amorphous Si37.1La3.2O20.9N38.8 was studied in r²SCAN+rVV10 (remark: a learned potential made the glass), where its vibrational entropy S_vib at 300 K equals 1.43 k_B per atom and its zero-point vibrational energy equals 106 meV/atom. Within r²SCAN+rVV10, amorphous As7Sb7Te86 (remark: a learned potential made the glass) is found to have a vibrational entropy S_vib at 300 K of 6.17 k_B per atom and a zero-point vibrational energy of 16.5 meV/atom. amorphous Hf32.7Si5.8O30.8N30.8 was studied in r²SCAN+rVV10 (remark: a learned potential made the glass), where its vibrational entropy S_vib at 300 K equals 2.36 k_B per atom and its zero-point vibrational energy equals 73.5 meV/atom. amorphous Sn51Ga30Hf19 oxide was studied in r²SCAN+rVV10 (remark: a learned potential made the glass), where its vibrational entropy S_vib at 300 K equals 2.33 k_B per atom and its zero-point vibrational energy equals 69.4 meV/atom.